BiNbO4 (C2/c) by r2SCAN meta-GGA (remark: with spin-orbit coupling) → energy above competing phases 32 meV/atom
PoS2 (P-3m1, trigonal) by HSE06+D3 (remark: with spin-orbit coupling) → energy above competing phases 115 meV/atom